formula; space group; case; functional; remark; peak τ-scaled power factor σS²/τ at 300 K [×10¹⁰ W/(m K² s)]; peak τ-scaled power factor σS²/τ at 600 K [×10¹⁰ W/(m K² s)]; peak τ-scaled power factor σS²/τ at 900 K [×10¹⁰ W/(m K² s)]
C4H12N12Na2O6; C2/m; negative charge carriers (e⁻); r2SCAN + spin-orbit coupling; The electrons are so heavy that they may hop rather than move in bands, which the calculation assumes; 0.60; 0.31; 0.21
MgBaP2O7; P2_1/c; negative charge carriers (e⁻); r2SCAN + spin-orbit coupling; -; 3.0; 8.5; 15
Co2TaScSb2; Pmn2_1; p-type conduction; HSE06 + spin-orbit coupling; -; 9.1; 27; 43
SnZr3O8; P-43m; negative charge carriers (e⁻); HSE06 + spin-orbit coupling; -; 17; 41; 47
SnH5C2PO3; Cc; p-type conduction; HSE06 + spin-orbit coupling; -; 13; 18; 21
AlNaSi; P4/nmm; p-type conduction; r2SCAN + spin-orbit coupling; The undoped crystal's own electrons and holes change the coefficient by 10 μV/K or more up to 10²¹ per cm³ at 300 K, up to 10²¹ at 600 K and up to 10²¹ at 900 K, and the second set's often at heavier doping and lower temperature too. Those values hang on the overlap, and on giving electrons and holes the same relaxation time. r2SCAN can close a real gap. HSE06 gives these bands no gap; 14; 30; 43
FePSe; P2_1/c; p-type conduction; r2SCAN + spin-orbit coupling; The undoped crystal's own electrons and holes change the coefficient by 10 μV/K or more up to 10¹⁸ per cm³ at 300 K, up to 10²⁰ at 600 K and up to 10²⁰ at 900 K, and the second set's often at heavier doping and lower temperature too. Those values, of which some even have their sign reversed, hang on the gap, and on giving electrons and holes the same relaxation time. r2SCAN usually makes a gap too narrow. HSE06 gives these bands a gap of 0.94 eV; 6.5; 20; 27
GeOF2; Pnna; negative charge carriers (e⁻); r2SCAN + spin-orbit coupling; -; 3.3; 9.3; 16